Calculated properties

Task: estimate the r²SCAN result for lithium plutonium selenide (Li3PuSe3) (R-3).
Answer: average net Bader charge per Li atom 0.88 e, average net Bader charge per Pu atom 1.74 e and average net Bader charge per Se atom -1.46 e

Task: estimate the LDA result for a neutral Sn-site vacancy (V_Sn) in SnSCNF (Pnma) (40-atom supercell, referenced to the pure elements) (remark: doubtful: it includes the strain energy of another functional's geometry).
Answer: energy of formation 3.95 eV